{"formula": "LaIr2/GaN(000-1) Schottky junction", "xc": "r2SCAN with HSE06 band edges", "remark": "this method failed its lab check", "Schottky barrier height for electrons [eV]": 1.69, "Schottky barrier height for holes [eV]": 1.46}
{"formula": "rhombohedral potassium metaborate (KBO2)", "sg": "#167", "xc": "r2SCAN shifted to the HSE06 gap", "threshold energy for direct absorption of 1 per micrometer [eV]": 6.72, "theoretical absorption onset relative to the band gap [eV]": 0.74, "threshold energy for direct absorption of 10 per micrometer [eV]": 8.90, "α_dir(589 nm) [per μm]": 0.00, "ideal solar conversion efficiency of a 0.5 micron thick PV cell without phonon-assisted absorption [%]": 0.0}
{"formula": "Cs2Ba3Cu2Sb2S10", "sg": "C2/m", "case": "F on S's site, site 8j at 0.17 0.26 0.23", "xc": "DD-RSH-CAM", "remark": "further charges may be stable", "transition level ε(1+/1−) measured from the VBM [eV]": 1.39, "transition level ε(1+/1−) measured down from the CBM [eV]": 1.70, "transition level ε(1−/3−) measured from the VBM [eV]": 2.33, "transition level ε(1−/3−) measured down from the CBM [eV]": 0.76}
{"formula": "rhombohedral CsRbK2CdAs2", "sg": "#160", "xc": "MACE-MPA-0 (machine-learned potential)", "K0 [GPa]": 13}
{"formula": "monoclinic AgZrO(AsO4)", "sg": "#15", "xc": "r²SCAN", "remark": "has imaginary modes; without LO-TO splitting", "ω_max(Γ) [cm⁻¹]": 904}
{"formula": "monoclinic C4H7I2NS2", "sg": "#9", "case": "at 10 GPa", "xc": "LDA", "reciprocal of the direction-averaged inverse hole effective mass [m_e]": 1.458}
{"formula": "triclinic K2GeSe3", "sg": "#2", "case": "N atom occupying a Se lattice site, site 2i at 0.28 0.96 0.47", "xc": "r2SCAN+rVV10 with HSE06 band edges", "acceptor ionization energy (0/1−) [eV]": 1.14, "transition level ε(0/1−) measured down from the CBM [eV]": 1.53}
{"formula": "orthorhombic Ti3Nb2Pt", "sg": "#65", "xc": "r²SCAN", "imaginary part of the interband dielectric function at 3 eV": 17, "imaginary part of the interband dielectric function at 5 eV": 10}
{"formula": "SrLa2O4", "sg": "Cmcm", "case": "Ba substituting for La, 25% Ba", "xc": "r²SCAN", "remark": "doubtful: the cells may differ in a second way, such as a distortion that only some of them made, so their differences needn't come from the stated change", "largest local magnetic moment (spin contribution) [μB]": 0.472}
{"formula": "orthorhombic CsNpCuS3", "sg": "#63", "case": "+3% uniaxial strain along [010]", "xc": "HSE06", "magnetic moment [Bohr magnetons per atom]": 0.50}
{"formula": "orthorhombic sulfuryl difluoride (SO2F2)", "sg": "#42", "xc": "r2SCAN+rVV10", "cell volume per atom [Å³ per atom]": 13.6}
{"formula": "monoclinic Ca2PdZn", "sg": "#11", "xc": "r²SCAN", "Zn NQCC (absolute value) [MHz]": 16.7, "highest pure quadrupole resonance frequency of zinc [MHz]": 4.72}
{"formula": "orthorhombic IrV2O5", "sg": "#31", "xc": "r2SCAN+U", "ΔEf [eV atom⁻¹]": -1.97}
{"formula": "Sr4CuIn3", "sg": "Pmm2", "xc": "r²SCAN", "lightness (L*)": 74, "CIE 1976 a* coordinate": 5, "CIE b*": -1, "C*": 5}
{"formula": "rhombohedral BaSbO3", "sg": "#148", "xc": "GGA-PBEsol", "lowest optical-branch frequency at the BZ center (negative for an imaginary mode) [cm⁻¹]": 12.11}
{"formula": "LuH2Br", "sg": "R-3m", "case": "sheet, 2 layers", "xc": "HSEsol", "E_vac − E_VBM [eV]": 5.15}
{"formula": "Pt3Cu4", "sg": "R3m", "case": "+1% biaxial strain in the (0001) plane", "xc": "r²SCAN", "cell volume per atom [Å³ per atom]": 13.5}
{"formula": "hafnium zirconate (HfZrO4)", "sg": "#7", "case": "defect pair of a La atom occupying a Hf lattice site and a Mg atom occupying a Hf lattice site, an ordered alloy", "xc": "HSE06", "remark": "the host may rearrange around La_Hf–Mg_Hf(+1)", "total magnetization for charge state q = +1 [μB]": 2}
{"formula": "EuMg2Si2", "sg": "I4/mmm", "xc": "r²SCAN", "imaginary part of the interband dielectric function at 3 eV": 13, "imaginary part of the interband dielectric function at 5 eV": 8.3}
{"formula": "monoclinic C7H9NOS", "sg": "#14", "xc": "r2SCAN+rVV10", "cell volume per atom [Å³ per atom]": 9.5}
{"formula": "SrGdAl3O7 melilite", "sg": "#35", "xc": "r²SCAN", "energy above the convex hull [meV per atom]": 11, "atomisation energy per atom [eV atom⁻¹]": 6.46, "crystal density [g/cc]": 4.63}
{"formula": "C6H14N2O2Si", "sg": "P-1", "xc": "r2SCAN+rVV10", "effective mass of holes at 17° to the b-axis [m_e]": 6.0, "hole eff. mass (15° from [1−11]) [m_e]": 17, "hole eff. mass (14° from [1−1−1]) [m_e]": 24}
{"formula": "CdZn2S2Te", "sg": "P3m1", "xc": "GGA-PBEsol", "K0 [GPa]": 60}
{"formula": "non-crystalline Ge44Sb19Se37", "xc": "r2SCAN+rVV10", "remark": "a learned potential made the glass", "volumetric mass density [g/cc]": 5.19}
{"formula": "Mg2TeSe", "sg": "Cm", "case": "(30-1) surface, ending in Mg over Mg2Te2Se2, from the bulk band edges", "xc": "HSE06", "E_vac − E_VBM [eV]": 6.28}
{"formula": "tetragonal La3Ni2Si2N3", "sg": "#139", "xc": "r²SCAN", "electric field gradient Vzz at Ni [×10²¹ V/m²]": -2.45, "η of the EFG at Ni": 0.00, "Ni NQCC (absolute value) [MHz]": 9.61, "highest pure quadrupole resonance frequency of nickel [MHz]": 4.80, "electric field gradient Vzz at Si [×10²¹ V/m²]": -1.70, "η of the EFG at Si": 0.00}
{"formula": "NiSi(001)/Si(001) junction with Pd replacing Ni at the interface", "case": "1.12×10¹⁴ per cm²", "xc": "HSE06", "remark": "an idealized interface; the same calculation in r2SCAN failed its lab check", "n-type Schottky barrier height [eV]": 0.88, "hole barrier height [eV]": 0.27}
{"formula": "monoclinic Ag2SiTe3", "sg": "#8", "case": "Hg atom occupying an Ag lattice site, 1 in 12", "xc": "GGA-PBEsol", "remark": "doubtful", "energy of substitution [eV]": 0.39}
{"formula": "tetragonal KLiSe", "sg": "#129", "xc": "r²SCAN", "electron polaron coupling constant α": 1.74, "binding energy of the electron polaron [meV]": 50, "electron polaron mass [m_e]": 0.41, "averaged LO-phonon energy ELO [meV]": 28}
{"formula": "orthorhombic Na2Pd3O4", "sg": "#71", "case": "-2% uniaxial strain along [001]", "xc": "r²SCAN", "lowest optical-branch frequency at the BZ center (negative for an imaginary mode) [cm⁻¹]": 79.57}
{"formula": "trigonal CoTaTe2", "sg": "#156", "xc": "r2SCAN+rVV10", "Pugh ratio (K/G)": 1.99, "compressional wave velocity [km/s]": 3.14, "S-wave velocity VS [km/s]": 1.72, "average sound velocity [km/s]": 1.92, "Debye temp. [K]": 199, "amorphous limit of the lattice thermal conductivity [W/mK]": 0.44}
{"formula": "orthorhombic CBr2O4", "sg": "#33", "xc": "rVV10", "remark": "without LO-TO splitting", "ω_max(Γ) [cm⁻¹]": 1520}